crystal; symmetry; method; cell volume V [Å³]; number of atoms in the cell
Ba2ScTaO6; Pmm2, No. 25; SCAN; 140.5; 10